First-principles data

Task: estimate the rMS-RPBEl result for Bi4O4TeSe (space group Cmmm).
Answer: E_mix (ref. Bi2O2Se and Bi2O2Te, both I4/mmm) 7.161 meV/atom